DFT results

YFeO3 (R-3c); PBEsol (remark: other calculations of this phase find no net moment); net moment per formula unit: 2.59 μB
InC (#7); r²SCAN+rVV10; net moment per formula unit: 0.00 μB
AlSbO4 (P-421m); r²SCAN; net moment per formula unit: 0.00 μB
Co₂NBr (#156); MS2 (remark: another spin order may be lower); net moment per formula unit: 4.90 μB